First-principles data

Formula & Symmetry & Method & Result \\
\hline
Ir$_{2}$TiLi & P4/mmm & r2SCAN & formation enthalpy -0.57 eV/atom \\
ReFeTi$_{2}$ & P4/mmm & PET-OMAD-S (machine-learned potential) & G$_{Hill}$ 79.35 GPa; Hill Young's modulus E$_{H}$ 210.4 GPa; Γ-point frequency of the computational cell's topmost phonon branch 330.1 cm^-1; excess enthalpy over a mechanical mixture of Pm$\bar{3}$m TiRe and Pm$\bar{3}$m TiFe 50.74 meV atom⁻¹; Voigt-Reuss-Hill Poisson ratio ν$_{VRH}$ 0.326; v$_{L}$ (polycrystal) 5.468 km s⁻¹ \\
Be$_{10}$Li$_{7}$K$_{3}$P$_{10}$ & Pm & r2SCAN+rVV10 & density 1.86 g/cm3; ΔE vs. competing phases 36 meV atom⁻¹; cohesion energy 3.55 eV/atom \\
Ru$_{4}$LaSrAs$_{4}$ & P4/mmm & r2SCAN & G 43 GPa; Young's modulus (Y) 111 GPa \\